Crystal & Space group & Functional & Result \\
\hline
BIr$_3$Ru & P3m1 & PBEsol & unit-cell volume (Z = 1) 62.20 Å³; volume per atom 12.44 Å³ \\
S$_3$Sb & Cmcm & rVV10 & unit-cell volume (Z = 4) 372.1 Å³ \\
AlLuSeTe$_3$Zn & P1 & PBEsol & unit-cell volume (Z = 1) 218.3 Å³ \\
AlNaO$_6$Pb$_2$ & R3 & r2SCAN & unit-cell volume (hexagonal axes) 365.7 Å³; number of atoms in the cell 30 \\